AgBaCa2F8 in P-1, No. 2
functional: r2SCAN
root-mean-square displacement of Ag along one axis at 0 K: 0.042 Å
root-mean-square displacement of Ba along one axis at 0 K: 0.037 Å
root-mean-square displacement of Ca along one axis at 0 K: 0.050 Å
root-mean-square displacement of F along one axis at 0 K: 0.067 Å

O4SiZn2 in I-42m, No. 121
functional: r2SCAN
root-mean-square displacement of Zn along one axis at 0 K: 0.043 Å
root-mean-square displacement of Si along one axis at 0 K: 0.042 Å
root-mean-square displacement of O along one axis at 0 K: 0.056 Å

GeSi64 in P-43m, No. 215
functional: r2SCAN
root-mean-square displacement of Ge along one axis at 0 K: 0.059 Å
root-mean-square displacement of Si along one axis at 0 K: 0.049 Å

C6H10EuN3O11P2 in C2/c
functional: r²SCAN+rVV10
root-mean-square displacement of Eu along one axis at 0 K: 0.035 Å
root-mean-square displacement of C along one axis at 0 K: 0.062 Å
root-mean-square displacement of P along one axis at 0 K: 0.047 Å
root-mean-square displacement of O along one axis at 0 K: 0.072 Å
root-mean-square displacement of N along one axis at 0 K: 0.060 Å
root-mean-square displacement of H along one axis at 0 K: 0.139 Å